Simulation summary

Calculations on SrPd2SiAs (space group I4mm) with PBEsol yield a cell volume of 185.4 Å³ and a number of atoms in the cell of 10.
With r2SCAN+D3(BJ), we obtain for orthorhombic VTiZrN$_4$ (space group Cmc2$_1$, orthorhombic) a cell volume (Z = 4) of 278.2 Å³.
Calculations on ZnTe (space group F-43m) with PET-OMat-S (machine-learned potential) yield a cell volume of 236.3 Å³ and a number of formula units Z of 4.
With PET-MAD-S 1.6 (machine-learned potential), we obtain for CdHg4SSe4 (space group Imm2) a cell volume of 577.2 Å³, a number of formula units Z of 2 and a volume per atom of 28.86 Å³.
Calculations on Cu2MgSnTe4 (space group I-42m) with r2SCANh yield a cell volume of 478.2 Å³, a number of atoms in the cell of 16 and a volume per atom of 29.89 Å³.
Calculations on orthorhombic PtAl (space group Pmma, orthorhombic) with MACE-MPA-0 (machine-learned potential) yield a cell volume of 58.81 Å³ and a number of formula units Z of 2.
With rVV10, we obtain for triclinic ordered Sn$_2$Ge$_2$H$_3$Cl$_5$ (space group P$\bar{1}$, triclinic) a cell volume of 575.8 Å³ and a number of atoms in the cell of 24.
With r2SCAN, we obtain for rhombohedral Sr$_6$YAlB$_6$O$_{18}$ (space group R$\bar{3}$, rhombohedral) a cell volume (hexagonal axes, 96 atoms) of 1164 Å³.
With PBE+U, we obtain for hexagonal Al$_5$Eu$_2$Ba$_2$ (space group P6$_3$/mmc, hexagonal) a cell volume of 530.1 Å³ and a number of formula units Z of 2.
Calculations on monoclinic WPb$_2$O$_5$ (space group C2/m, monoclinic) with r2SCAN yield a cell volume of 564.7 Å³, a number of atoms in the cell of 32 and a volume per atom of 17.65 Å³.
Calculations on cubic HgNa (space group Pm$\bar{3}$m, cubic) with PBEsol yield a cell volume (Z = 1) of 48.74 Å³.
With MACE-MPA-0 (machine-learned potential), we obtain for MgLaSn (space group P4/nmm) a cell volume (Z = 2) of 170.3 Å³.
With r2SCAN, we obtain for monoclinic Sr$_3$Ba$_3$S$_2$Te$_2$Se$_2$ (space group P2/m, monoclinic) a cell volume (Z = 1) of 422.6 Å³ and a volume per atom of 35.22 Å³.
With PET-OMAD-S (machine-learned potential), we obtain for monoclinic WNbGe$_2$Si$_2$ (space group C2/m, monoclinic) a cell volume of 175.5 Å³ and a number of formula units Z of 2.
With r2SCAN+D4, we obtain for rhombohedral GaS (space group R3m, rhombohedral) a cell volume (hexagonal axes, 12 atoms) of 259.1 Å³.
Calculations on L12 Pt$_3$Hf (space group Pm$\bar{3}$m, cubic) with MS-PBEl yield a cell volume of 62.97 Å³ and a number of atoms in the cell of 4.